NbI3Br (space group C2); r2SCAN+rVV10; crystallographic density D_x: 5.29 g cm⁻³; signed distance to the hull of all other phases (positive above): 6 meV atom⁻¹; atomisation energy per atom: 3.22 eV atom⁻¹
alpha-LiBi; r2SCAN+D4; crystallographic density D_x: 7.61 g cm⁻³; signed distance to the hull of all other phases (positive above): 15 meV atom⁻¹; electronic density of states at the Fermi level N(E_F): 0.31 per eV per atom [observed: density = 7.43 g/cm³ (tetragonal, X-ray)]